Computed values

Within r2SCAN+rVV10, the CsCl(110) (Pm-3m)/Cs2O(0001) (R-3m) interface is found to have a separation work of 0.184 J m-2, a d_min (film–substrate) of 3.65 angstrom and a dipole-induced potential shift at the interface of -0.170 eV. Within r2SCAN meta-GGA, NiCuZn2 in P4/mmm is found to have a wavelength of the dip in R(λ) of 460 nm and a reflectivity at the bottom of the spectral dip of 41 %. Within r2SCAN meta-GGA, PtPd2Fe in P4/mmm is found to have a DOS(EF) of 0.67 per eV per atom. Within DFT-LDA, AgMg2Cl5 in Cmcm is found to have a volume of 21.8 A^3/atom. Within r2SCAN + SOC, Sc2TeS2 in Immm (remark: The undoped crystal's own electrons and holes change the coefficient by 10 μV/K or more up to 10¹⁸ per cm³ at 900 K, and the second set's often at heavier doping and lower temperature too. Those values hang on the gap, and on giving electrons and holes the same relaxation time. r2SCAN usually makes a gap too narrow. HSE06 gives these bands a gap of 1.43 eV) is found to have a thermopower S (undoped, T = 600 K) of 278 uV/K and a thermopower S (undoped, T = 900 K) of 149 uV/K. Within r2SCAN+rVV10, ScRbFr2At6 in Fm-3m is found to have a minimum scandium–astatine bond distance d_min of 2.96 angstrom, a minimum rubidium–astatine bond distance d_min of 3.44 angstrom and a minimum francium–astatine bond distance d_min of 4.53 angstrom. Mn5Rh6Sn in Immm was studied in r2SCAN meta-GGA, where its density of states at the Fermi energy including spin-orbit interaction equals 0.43 per eV per atom. Within r2SCAN+rVV10 shifted to the HSE06 gap, SbI2Cl in Imm2 is found to have a RI at 589 nm (along a) of 3.28, an index of refraction for b-polarized light (589 nm) of 3.02 and a real part of the refractive index for E ∥ c at 589 nm of 2.41. Ti2N2S in P-3m1 was studied in TM, where its formation energy equals -1.46 eV atom⁻¹. CuUP2 in I4/mmm was studied in r2SCAN meta-GGA, where its volume equals 17.0 A^3/atom. Within r2SCAN+rVV10, OsNbTe4 in Pmn2_1 is found to have a density of states at the Fermi energy including spin-orbit interaction of 0.40 per eV per atom. The (010) surface of YBiO4 in C2/c (5.5 Å film) was studied in r2SCAN+D3(BJ), where its E_vac − E_CBM equals 5.51 eV.